r2SCAN meta-GGA gives the tetragonal Au4HfY(100) surface [P4/mmm] (outermost layer half a plane of YAu2, subsurface HfAu2) a WF of 3.47 eV.

r²SCAN+SOC predicts that the (100) surface of YNbSi [I4/mmm] (7.9 Å film) has a WF of 3.53 eV.

r2SCAN meta-GGA predicts that the Heusler Co2GaNb(100) surface (outermost layer NbGa, subsurface 2 Co) has a WF of 4.09 eV.

revTPSS gives a neutral Sb vacancy (V(Sb)) (site 2 of 4) in a sheet of SSb4SeTe4 (20-atom cell) (remark: doubtful) a WF of 5.07 eV.

r2SCAN meta-GGA gives the trigonal CoFe6PtRh(01-16) surface [P-3m1] a WF of 4.83 eV.

DFT (PBEsol) predicts that the rhombohedral Ag6Mg8Sn(10-11) surface [R-3] (12.8 Å film) has a WF of 4.03 eV.

r2SCAN meta-GGA gives the (100) surface of Ti4NiPd [P4/mmm] (ending in Ti2Pd over Ti2Ni) a WF of 3.76 eV.

r2SCAN meta-GGA gives the cubic Ga7Pd3(100) surface [Im-3m] (outermost layer Pd4Ga4, subsurface PdGa4) a WF of 4.36 eV.

BLYP predicts that the rhombohedral La2ScY(11-20) surface [R3m] (5.3 Å film) has a WF of 1.73 eV.

r2SCAN meta-GGA predicts that the (10-11) surface of BaCa2Mg2Sn2 [R-3m] (8.7 Å film) has a WF of 3.13 eV.

r2SCAN meta-GGA predicts that the monoclinic 6H-perovskite Ba3CaIr2O9(130) surface (outermost layer 3 O, subsurface Ba3CaIr2O3) has a WF of 4.19 eV.

HSE06 hybrid DFT gives a (10-10) thin film of GeIn2La3 (about 9 Å thick (on the ordered crystal's own axes), with Mg for the outermost In) (remark: doubtful: the run may have ended in a false, metastable or unconverged electronic or spin state) a WF of 3.17 eV.

r2SCAN meta-GGA gives the trigonal Au2Ir3Ta(0001) surface [P-3m1] a WF of 4.95 eV.

r2SCAN meta-GGA predicts that a (111) slab of cobalt pentlandite (Co9S8) has a WF of 4.08 eV.

r2SCAN meta-GGA gives the (010) surface of Ca2Ir2InSn3 [Cm] (ending in Ca2Ir2InSn3 over Ca2Ir2InSn3) a WF of 4.04 eV.

HISS predicts that the tetragonal MnNb2Si2(100) surface [P4/mbm] (6.3 Å film) (remark: not the ground state) has a WF of 4.15 eV.